Calculated properties

| Compound | Symmetry | Functional | Result |
|---|---|---|---|
| orthorhombic WMo$_3$ intermetallic | Immm, No. 71 | r²SCAN | W 5d electron count per atom (filled states) 4.8; E$_F$-referenced center of mass of the occupied W 5d partial DOS -3.09 eV; Mo 4d electron count per atom (filled states) 5.2; E$_F$-referenced center of mass of the occupied Mo 4d partial DOS -3.02 eV |
| trigonal Ti$_{10}$Ge$_7$ (titanium germanide) | P-31m, No. 162 | r²SCAN | Ti 3d electron count per atom (filled states) 3.0; E$_F$-referenced center of mass of the occupied Ti 3d partial DOS -1.58 eV; Ge 4s electron count per atom (filled states) 1.4; E$_F$-referenced center of mass of the occupied Ge 4s partial DOS -9.02 eV; Ge 4p electron count per atom (filled states) 3.2; E$_F$-referenced center of mass of the occupied Ge 4p partial DOS -3.01 eV |
| cubic TiMnRuSb (titanium manganese ruthenium antimonide) | F-43m, No. 216 | r²SCAN | Sb 5s electron count per atom (filled states) 1.4; VBM-referenced center of mass of the occupied Sb 5s partial DOS -11.53 eV; Sb 5p electron count per atom (filled states) 3.4; VBM-referenced center of mass of the occupied Sb 5p partial DOS -5.34 eV |
| cubic Au$_3$TaTe$_4$ (gold tantalum telluride) | P-43m, No. 215 | r2SCAN+rVV10 | Te 5p electron count per atom (filled states) 4.3; VBM-referenced center of mass of the occupied Te 5p partial DOS -3.29 eV |
| tetragonal La$_2$Zn$_7$In intermetallic | P-4m2, No. 115 | r²SCAN | La 5d electron count per atom (filled states) 2.8; E$_F$-referenced center of mass of the occupied La 5d partial DOS -1.78 eV; La 4f electron count per atom (filled states) 0.2; E$_F$-referenced center of mass of the occupied La 4f partial DOS -1.36 eV; Zn 3d electron count per atom (filled states) 10; E$_F$-referenced center of mass of the occupied Zn 3d partial DOS -7.25 eV |
| orthorhombic K$_3$WOS$_3$Cl | Pca2$_1$, No. 29 | r2SCAN+rVV10 | S 3p electron count per atom (filled states) 4.7; VBM-referenced center of mass of the occupied S 3p partial DOS -1.42 eV; Cl 3p electron count per atom (filled states) 5.8; VBM-referenced center of mass of the occupied Cl 3p partial DOS -1.44 eV |
| C3H3F3N4 | P21/c | r2SCAN+rVV10 | C 2p electron count per atom (filled states) 1.8; VBM-referenced center of mass of the occupied C 2p partial DOS -6.78 eV; H 1s electron count per atom (filled states) 0.5; VBM-referenced center of mass of the occupied H 1s partial DOS -7.95 eV; N 2p electron count per atom (filled states) 3.7; VBM-referenced center of mass of the occupied N 2p partial DOS -4.88 eV |
| rhombohedral Tl$_2$MgCdBr$_6$ (thallium magnesium cadmium bromide) | R-3, No. 148 | r2SCAN+rVV10 | Tl 6s electron count per atom (filled states) 2.0; VBM-referenced center of mass of the occupied Tl 6s partial DOS -3.27 eV; Tl 6p electron count per atom (filled states) 0.8; Cd 4d electron count per atom (filled states) 10; VBM-referenced center of mass of the occupied Cd 4d partial DOS -7.50 eV; Br 4p electron count per atom (filled states) 5.6 |